Within hybrid DFT (HSE06), an Y atom occupying a Cd lattice site (Y_Cd) in zincblende CdS (space group F-43m) (remark: further charges may be stable) is found to have a (+/0) charge transition level above the VBM of 2.08 eV and a (+/0) charge transition level below the CBM of 0.03 eV. Within DFT (r2SCAN), SnPdMg3 (space group Pmma) is found to have an average Mg Bader charge of 1.47 e, an average Pd Bader charge of -2.66 e and an average Sn Bader charge of -1.76 e.